{"compound": "Ag2Se", "space_group": "P4212", "method": "r2SCAN+D4", "volume of the unit cell (6 atoms) [Å³]": 135.0}
{"compound": "tetragonal Au2 Pt1", "space_group": "I4/mmm, No. 139", "method": "DFT (r2SCAN)", "volume of the unit cell (Z = 2) [Å³]": 100.6}
{"compound": "alpha-LiIO₃", "method": "DFT (r2SCAN)", "volume of the unit cell (10 atoms) [Å³]": 133.6}
{"compound": "rhombohedral ordered SnS₀.₆Te₀.₄", "space_group": "R3̄m, No. 166", "method": "SevenNet-l3i5 (machine-learned potential)", "volume of the unit cell (hexagonal axes) [Å³]": 831.6, "number of atoms in the cell": 30}
{"compound": "cubic Co1 Fe1 Pt2", "space_group": "Fm3̄m, No. 225", "method": "EAM (force field)", "remark": "not the ground state", "volume of the unit cell (Z = 4) [Å³]": 197.8, "volume per atom [Å³]": 12.36}
{"compound": "Ca4Cr7O16", "space_group": "Fmm2", "method": "PBE+U", "volume of the unit cell (108 atoms) [Å³]": 1805, "volume per atom [Å³]": 16.71}
{"compound": "orthorhombic As1 Co6 Mg1 P3", "space_group": "Amm2, No. 38", "method": "DFT (r2SCAN)", "volume of the unit cell (22 atoms) [Å³]": 253.9}
{"compound": "cubic Ge1 Te1", "space_group": "F4̄3m, No. 216", "method": "rev-vdW-DF2", "volume of the unit cell [Å³]": 303.3, "number of formula units Z": 4}
{"compound": "cubic Al4 Sc1 Y1", "space_group": "F4̄3m, No. 216", "method": "N12", "volume of the unit cell [Å³]": 452.0, "number of formula units Z": 4, "volume per atom [Å³]": 18.83}
{"compound": "orthorhombic Cd1 Mg1 Se4 Zn2", "space_group": "Pmm2, No. 25", "method": "PET-OMat-S (machine-learned potential)", "volume of the unit cell [Å³]": 207.4, "number of formula units Z": 1}
{"compound": "monoclinic Ba2 I1 O5", "space_group": "C2, No. 5", "method": "hybrid DFT (HSE06)", "volume of the unit cell (16 atoms) [Å³]": 337.8}
{"compound": "orthorhombic Ru1 Se3 Y4", "space_group": "Cmmm, No. 65", "method": "DFT (r2SCAN)", "volume of the unit cell [Å³]": 391.3, "number of formula units Z": 2, "volume per atom [Å³]": 24.45}
{"compound": "rhombohedral Li1 P2 S6 Sb1", "space_group": "R3, No. 146", "method": "DFT (r2SCAN)", "volume of the unit cell (hexagonal axes) [Å³]": 695.4, "number of atoms in the cell": 30}
{"compound": "monoclinic Ba4 Cu1 Nb4 O20 Rb1 Ta2", "space_group": "Pm, No. 6", "method": "DFT (r2SCAN)", "volume of the unit cell (32 atoms) [Å³]": 493.4}
{"compound": "monoclinic As8 Cd1 Si4 Zn3", "space_group": "C2, No. 5", "method": "DFT (r2SCAN)", "volume of the unit cell [Å³]": 707.0, "number of formula units Z": 2}
{"compound": "orthorhombic As4 In5 Sb1", "space_group": "Imm2, No. 44", "method": "DFT (LDA)", "volume of the unit cell [Å³]": 573.0, "number of formula units Z": 2}
{"compound": "orthorhombic Ag2 Dy1 Tb1 Te4", "space_group": "Cmm2, No. 35", "method": "r2SCAN+rVV10", "volume of the unit cell [Å³]": 466.6, "number of formula units Z": 2, "volume per atom [Å³]": 29.16}
{"compound": "LuSc3In4", "space_group": "I4/mmm", "method": "hybrid DFT (HSE06)", "volume of the unit cell [Å³]": 368.5, "number of formula units Z": 2}
{"compound": "Sc4Ir3RhPt4Zn4", "space_group": "P-43m", "method": "DFT (PBEsol)", "volume of the unit cell [Å³]": 240.3, "number of formula units Z": 1}
{"compound": "monoclinic As1 B1 Ga3 P1 Sb2", "space_group": "Pm, No. 6", "method": "DFT (r2SCAN)", "volume of the unit cell [Å³]": 177.8, "number of atoms in the cell": 8}
{"compound": "orthorhombic Ag5 Ir1", "space_group": "Cmmm, No. 65", "method": "N12", "volume of the unit cell (Z = 2) [Å³]": 197.7}
{"compound": "orthorhombic In1 Mg2 N1", "space_group": "Pmmn, No. 59", "method": "DFT (r2SCAN)", "volume of the unit cell (8 atoms) [Å³]": 133.0}
{"compound": "cubic Cl3 Mg3 N1", "space_group": "Pm3̄m, No. 221", "method": "PW91+U", "volume of the unit cell (Z = 1) [Å³]": 119.1, "volume per atom [Å³]": 17.02}
{"compound": "trigonal Al1 As6 Ga5", "space_group": "P3m1, No. 156", "method": "PET-OMAD-S (machine-learned potential)", "volume of the unit cell [Å³]": 273.0, "number of formula units Z": 1}
{"compound": "monoclinic Br2 I4 Na2 Th1", "space_group": "C2/m, No. 12", "method": "PET-MAD-S 1.6 (machine-learned potential)", "volume of the unit cell (Z = 2) [Å³]": 787.2}
{"compound": "BaMg3Se4", "space_group": "Pm-3m", "method": "DFT (r2SCAN)", "volume of the unit cell (Z = 1) [Å³]": 206.3, "volume per atom [Å³]": 25.79}
{"compound": "hexagonal K1 O2 Ta1", "space_group": "P6₃/mmc, No. 194", "method": "DFT (PBEsol)", "volume of the unit cell (8 atoms) [Å³]": 98.79, "volume per atom [Å³]": 12.35}
{"compound": "monoclinic Ni1 Pd1 Si4 Ti2", "space_group": "Pm, No. 6", "method": "r2SCAN+rVV10", "volume of the unit cell [Å³]": 108.2, "number of atoms in the cell": 8}
{"compound": "triclinic F6 O2 Ru1 V1", "space_group": "P1, No. 1", "method": "r2SCAN+U", "volume of the unit cell [Å³]": 274.4, "number of atoms in the cell": 20}
{"compound": "Pt3ZnB", "space_group": "R-3m", "method": "DFT (r2SCAN)", "volume of the unit cell (hexagonal axes) [Å³]": 427.5, "number of atoms in the cell": 30, "volume per atom [Å³]": 14.25}
{"compound": "triclinic Cu1 Hf3 In3 Na2 S12", "space_group": "P1̄, No. 2", "method": "r2SCAN+rVV10", "volume of the unit cell (42 atoms) [Å³]": 911.8}
{"compound": "tetragonal Au1 Ru2 Ti3", "space_group": "P4/mmm, No. 123", "method": "PET-OMat-S (machine-learned potential)", "volume of the unit cell (Z = 1) [Å³]": 93.40}